{"compound": "Mg₅Zn₂In₄", "space_group": "Pbam, No. 55", "method": "r2SCAN", "electron occupation of the 3d subshell per zinc atom": 10, "barycentre of the filled part of the Zn 3d band referenced to the Fermi energy [eV]": -7.81, "electron occupation of the 5s subshell per indium atom": 1.5, "barycentre of the filled part of the In 5s band referenced to the Fermi energy [eV]": -5.50, "electron occupation of the 5p subshell per indium atom": 2.9, "barycentre of the filled part of the In 5p band referenced to the Fermi energy [eV]": -3.08}
{"compound": "ZrCuGeP", "space_group": "P4/nmm, No. 129", "method": "r2SCAN", "electron occupation of the 4p subshell per germanium atom": 2.8, "barycentre of the filled part of the Ge 4p band referenced to the Fermi energy [eV]": -3.97, "electron occupation of the 3p subshell per phosphorus atom": 4.0, "barycentre of the filled part of the P 3p band referenced to the Fermi energy [eV]": -4.58}
{"compound": "CsNaTiF₆", "space_group": "Pbcm, No. 57", "method": "r2SCAN", "electron occupation of the 5p subshell per cesium atom": 6.0, "VBM-referenced center of mass of the occupied Cs 5p partial DOS [eV]": -4.03, "electron occupation of the 3d subshell per titanium atom": 1.7, "VBM-referenced center of mass of the occupied Ti 3d partial DOS [eV]": -2.44, "electron occupation of the 2p subshell per fluorine atom": 5.6, "VBM-referenced center of mass of the occupied F 2p partial DOS [eV]": -1.28}
{"compound": "Sc₃As", "space_group": "Cmcm, No. 63", "method": "r2SCAN", "electron occupation of the 3d subshell per scandium atom": 1.9, "barycentre of the filled part of the Sc 3d band referenced to the Fermi energy [eV]": -1.42, "electron occupation of the 4s subshell per arsenic atom": 1.6, "barycentre of the filled part of the As 4s band referenced to the Fermi energy [eV]": -11.69, "electron occupation of the 4p subshell per arsenic atom": 4.1, "barycentre of the filled part of the As 4p band referenced to the Fermi energy [eV]": -3.77}
{"compound": "Y₂PdAl₆", "space_group": "P3̄m1, No. 164", "method": "r2SCAN", "electron occupation of the 4d subshell per yttrium atom": 2.3, "barycentre of the filled part of the Y 4d band referenced to the Fermi energy [eV]": -1.98, "electron occupation of the 4d subshell per palladium atom": 9.3, "barycentre of the filled part of the Pd 4d band referenced to the Fermi energy [eV]": -3.87, "electron occupation of the 3p subshell per aluminum atom": 2.2, "barycentre of the filled part of the Al 3p band referenced to the Fermi energy [eV]": -3.15}
{"compound": "CsLiHgS₂", "space_group": "Cmme, No. 67", "method": "r2SCAN+rVV10", "electron occupation of the 5p subshell per cesium atom": 6.0, "VBM-referenced center of mass of the occupied Cs 5p partial DOS [eV]": -7.74, "electron occupation of the 5d subshell per mercury atom": 9.9, "VBM-referenced center of mass of the occupied Hg 5d partial DOS [eV]": -6.59, "electron occupation of the 3p subshell per sulfur atom": 5.1, "VBM-referenced center of mass of the occupied S 3p partial DOS [eV]": -1.22}
{"compound": "Mn₃CrSe₆", "space_group": "R3, No. 146", "method": "r2SCAN", "electron occupation of the 3d subshell per manganese atom": 5.3, "barycentre of the filled part of the Mn 3d band referenced to the Fermi energy [eV]": -3.65, "electron occupation of the 3d subshell per chromium atom": 4.7, "barycentre of the filled part of the Cr 3d band referenced to the Fermi energy [eV]": -2.46, "electron occupation of the 4p subshell per selenium atom": 4.7, "barycentre of the filled part of the Se 4p band referenced to the Fermi energy [eV]": -3.21}
{"compound": "LaMgZnGa₂", "space_group": "I4̄m2, No. 119", "method": "r2SCAN", "electron occupation of the 4s subshell per gallium atom": 1.3, "barycentre of the filled part of the Ga 4s band referenced to the Fermi energy [eV]": -6.51, "electron occupation of the 4p subshell per gallium atom": 2.8, "barycentre of the filled part of the Ga 4p band referenced to the Fermi energy [eV]": -2.21}